DFT results

Q: What does PET-OMAD-S (machine-learned potential) give for HfZr$_{2}$TaN$_{4}$ (P3m1, #156)?
A: The volume of the unit cell is 180.4 Å³ and the number of atoms in the cell is 16.

Q: What does r2SCAN meta-GGA give for Li2PbS2Se (Cmc21)?
A: The volume of the unit cell is 580.7 Å³ and the number of atoms in the cell is 24.